Computed values

Q: What does r2SCAN, harmonic, at constant volume give for CuMg3O4 [I4/mcm, #140]?
A: The harmonic heat capacity at 298 K by r2SCAN is 152.8 J/(mol K).

Task: estimate the r2SCAN, harmonic, at constant volume result for AgBiF4 [P4/mmm, #123].
Answer: harmonic heat capacity at 298 K by r2SCAN 138.6 J/(mol K)

Q: What does r2SCAN, harmonic, at constant volume give for Ca7Cu16MnS16 [P-3m1, #164] (element: Mn)?
A: The harmonic heat capacity at 298 K by r2SCAN is 932 J/(mol K).

Q: What does r2SCAN, harmonic, at constant volume give for TiNi8Ga3 [P2/m, #10]?
A: The harmonic heat capacity at 298 K by r2SCAN is 277 J/(mol K).